Simulation summary

FeCaCl6 (space group C2, #5) | r2SCAN+U+rVV10 | average net Bader charge per Ca atom 1.61 e | average net Bader charge per Fe atom 1.66 e | average net Bader charge per Cl atom -0.55 e
Cr2AmP4O14 (space group P-1, #2) | r2SCAN+U | average net Bader charge per Cr atom 1.99 e | average net Bader charge per Am atom 1.75 e | average net Bader charge per P atom 3.88 e | average net Bader charge per O atom -1.52 e
AlTiPt2 (space group C2/m, #12) | r2SCAN | average net Bader charge per Pt atom -1.78 e | average net Bader charge per Ti atom 1.46 e | average net Bader charge per Al atom 2.10 e
Co4Pd3 (space group I4/mmm) | r2SCAN | average net Bader charge per Co atom 0.20 e | average net Bader charge per Pd atom -0.26 e
HfCrGa2 (space group Pnma) | r2SCAN | average net Bader charge per Hf atom 1.34 e | average net Bader charge per Cr atom 0.27 e | average net Bader charge per Ga atom -0.80 e
MoNdBa2O6 (space group C2/m, #12) | r2SCAN+U | average net Bader charge per Ba atom 1.58 e | average net Bader charge per Nd atom 2.15 e | average net Bader charge per Mo atom 2.67 e | average net Bader charge per O atom -1.33 e
Zr4C3N (space group R-3m) | r2SCAN | average net Bader charge per Zr atom 2.02 e | average net Bader charge per C atom -2.07 e | average net Bader charge per N atom -1.88 e
spodumene (AlLiSi2O6) | r2SCAN | average net Bader charge per Li atom 0.92 e | average net Bader charge per Al atom 2.61 e | average net Bader charge per Si atom 3.34 e | average net Bader charge per O atom -1.70 e
Sn12SrNa10 (space group I-43m, #217) | r2SCAN | average net Bader charge per Na atom 0.81 e | average net Bader charge per Sr atom 1.28 e | average net Bader charge per Sn atom -0.78 e
Rh3RuZr4 (space group P4/mmm, #123) | r2SCAN | average net Bader charge per Zr atom 1.56 e | average net Bader charge per Ru atom -1.56 e | average net Bader charge per Rh atom -1.57 e
Sc3S4 (space group C2/m, #12) | r2SCAN | average net Bader charge per Sc atom 1.80 e | average net Bader charge per S atom -1.35 e
SnPu3Na3S8 (space group R-3m, #166) | r2SCAN | average net Bader charge per Na atom 0.87 e | average net Bader charge per Pu atom 1.84 e | average net Bader charge per Sn atom 1.63 e | average net Bader charge per S atom -1.22 e
NiMgAs (space group R-3m, #166) | r2SCAN | average net Bader charge per Mg atom 1.64 e | average net Bader charge per Ni atom -0.32 e | average net Bader charge per As atom -1.32 e
FePd9Sn2 (space group P4/mmm) | r2SCAN | average net Bader charge per Fe atom 0.86 e | average net Bader charge per Pd atom -0.29 e | average net Bader charge per Sn atom 0.87 e
TiSiTe3 (space group R-3) | r2SCAN+rVV10 | average net Bader charge per Ti atom 1.45 e | average net Bader charge per Si atom 0.67 e | average net Bader charge per Te atom -0.71 e
Cr2YSi2C (space group P4/mmm, #123) | r2SCAN | average net Bader charge per Y atom 1.73 e | average net Bader charge per Cr atom 0.73 e | average net Bader charge per Si atom -0.85 e | average net Bader charge per C atom -1.49 e
ZnAu2Ba (space group R-3m, #166) | r2SCAN | average net Bader charge per Ba atom 1.33 e | average net Bader charge per Au atom -0.85 e | average net Bader charge per Zn atom 0.37 e
ordered ZnSe0.25S0.75 (space group R3m, #160) | r2SCAN | average net Bader charge per Zn atom 0.93 e | average net Bader charge per Se atom -0.83 e | average net Bader charge per S atom -0.96 e
HfHg3O2F6 (space group R-3m, #166) | r2SCAN+rVV10 | average net Bader charge per Hg atom 1.18 e | average net Bader charge per Hf atom 2.88 e | average net Bader charge per O atom -0.93 e | average net Bader charge per F atom -0.76 e
NaLaCu2F8 (space group I422) | r2SCAN+U | average net Bader charge per Na atom 0.92 e | average net Bader charge per La atom 2.39 e | average net Bader charge per Cu atom 1.41 e | average net Bader charge per F atom -0.77 e
Al3Pd2Ac (space group P6/mmm, #191) | r2SCAN | average net Bader charge per Ac atom 1.60 e | average net Bader charge per Pd atom -1.86 e | average net Bader charge per Al atom 0.71 e
NdB3O6 (space group C2/c) | r2SCAN | average net Bader charge per Nd atom 2.34 e | average net Bader charge per B atom 2.44 e | average net Bader charge per O atom -1.61 e
TiP2O7 (space group P21) | r2SCAN | average net Bader charge per Ti atom 2.48 e | average net Bader charge per P atom 3.90 e | average net Bader charge per O atom -1.47 e
CsAsTeO6 (space group P312, #149) | r2SCAN | average net Bader charge per Cs atom 0.92 e | average net Bader charge per As atom 2.84 e | average net Bader charge per Te atom 3.39 e | average net Bader charge per O atom -1.19 e
BiCuMo2O8 (space group P1) | r2SCAN | average net Bader charge per Bi atom 2.14 e | average net Bader charge per Cu atom 0.91 e | average net Bader charge per Mo atom 2.78 e | average net Bader charge per O atom -1.08 e
Zr2TiCu (space group P4/mmm) | r2SCAN | average net Bader charge per Zr atom 0.39 e | average net Bader charge per Ti atom 0.36 e | average net Bader charge per Cu atom -1.15 e
La4YMg2 (space group R-3m) | r2SCAN | average net Bader charge per La atom 0.23 e | average net Bader charge per Y atom 0.86 e | average net Bader charge per Mg atom -0.89 e
NdEr3S6 (space group P21/m) | r2SCAN | average net Bader charge per Nd atom 1.97 e | average net Bader charge per Er atom 1.98 e | average net Bader charge per S atom -1.32 e
Sn2GaNb5 (space group I4/mcm, #140) | r2SCAN | average net Bader charge per Nb atom 0.58 e | average net Bader charge per Ga atom -0.90 e | average net Bader charge per Sn atom -1.00 e
Cu2NaRb2F7 (space group I4/mmm, #139) | r2SCAN+U | average net Bader charge per Rb atom 0.90 e | average net Bader charge per Na atom 0.93 e | average net Bader charge per Cu atom 1.44 e | average net Bader charge per F atom -0.80 e
Ce5Al (space group P6/mmm) | r2SCAN | average net Bader charge per Ce atom 0.18 e | average net Bader charge per Al atom -0.92 e
CuZr4Hf (space group P4/mmm, #123) | r2SCAN | average net Bader charge per Hf atom -0.35 e | average net Bader charge per Zr atom 0.41 e | average net Bader charge per Cu atom -1.28 e